We ran PET-MAD, harmonic, on a structure that the potential relaxed and DFT didn't on BiOS (P-1, No. 2) and found that its minimum optical mode frequency at Γ from a machine-learning force field (MLFF, imaginary modes negative) is 12 cm^-1, its highest zone-centre mode wavenumber from an ML force field neglecting LO/TO splitting is 1146 cm^-1, its minimum phonon frequency over cell-doubling q-points with a machine-learned interatomic potential (negative values denote imaginary frequencies) is 6 cm^-1 and its maximum phonon frequency (machine-learning potential) is 1148 cm^-1.